When La2Zn5Si3 (space group P4mm) is calculated with r2SCAN, the elastic constant (C11) is 154 GPa, the elastic constant (C12) is 38.2 GPa, the elastic constant (C13) is 65.2 GPa, the elastic constant (C33) is 137 GPa, the elastic constant (C44) is 67.7 GPa and the elastic constant (C66) is 54.5 GPa.